Crystal	Space group	Theory	ΔEf [eV atom⁻¹]
ordered Cd0.5Zn0.5Se	Pnma	r2SCAN+rVV10	-0.69
lanthanum osmium oxide (La3Os2O10)	C2/m	r²SCAN	-2.54
ordered CdS0.6Te0.4	I-4m2	GGA-PBEsol	-0.51
hafnium gallium antimonide (Hf3Ga2Sb)	Pbcm	r²SCAN	-0.62
Pd7Al	Fm-3m	RPA@r2SCAN	-0.36
intermetallic Y6Pd13Al4	Im-3m	r²SCAN	-0.95
titanium manganese phosphide (TiMnP)	Pnma	r²SCAN	-1.06
copper cadmium aluminum selenide (CuCd2AlSe4)	I-42m	r2SCAN+rVV10	-0.72
magnesium orthovanadate (Mg3V2O8)	R-3m	r2SCAN+rVV10	-2.86
SrBiS2F	P4/nmm	r2SCAN+rVV10	-2.03
ordered In0.6Al0.4P0.4As0.6	R3m	GGA-PBEsol	-0.29
strontium diazenide (SrN2)	I4/mmm	r²SCAN	-0.65